DFT results

Q: What does PBEsol+DMFT give for Mo2MnMgO8 (P2, monoclinic) ((010) biaxial strain, ε = +1%)?
A: The largest long-lived d-shell local moment in the paramagnetic state is 4.780 μ_B and the maximum instantaneous local moment of a d shell is 4.804 μ_B.

Q: What does PBEsol+DMFT give for AlPtFe (P63/mmc, hexagonal)?
A: The largest long-lived d-shell local moment in the paramagnetic state is 2.448 μ_B and the maximum instantaneous local moment of a d shell is 2.686 μ_B.

Task: estimate the PBEsol+DMFT result for Fe2CoSe4 (C2/m, monoclinic).
Answer: largest long-lived d-shell local moment in the paramagnetic state 0.840 μ_B, maximum instantaneous local moment of a d shell 1.890 μ_B and quasiparticle mass enhancement factor m*/m_b 1.873

Q: What does PBEsol+DMFT give for AlV2C MAX phase (-3% strain applied along the [11-20] axis)?
A: The largest long-lived d-shell local moment in the paramagnetic state is 0.126 μ_B, the maximum instantaneous local moment of a d shell is 1.783 μ_B and the quasiparticle mass enhancement factor m*/m_b is 1.211.